DFT results

[DFT-PBE] strontium metaplumbate (Pnma): unit cell volume (20 atoms) = 306.8 Å³
[rVV10] Al₃RhRu₂ (P3̄m1): volume of the conventional unit cell (Z = 1) = 82.73 Å³
[r2SCANh] Nb₅Ba₃O₁₄N (P4bm): unit cell volume (46 atoms) = 645.8 Å³
[PET-MAD-S 1.6 (machine-learned potential)] BiNb (I4₁md): volume of the conventional unit cell (8 atoms) = 184.4 Å³